Calculated properties

cubic Pd2AgSn (space group Fm-3m, no. 225) by DFT (PBE) -> unit cell volume (Z = 4) 277.4 Å³